Ta₄CO₃ in Pm3̄m by r²SCAN -> unit cell volume 88.90 Å³, number of atoms in the cell 8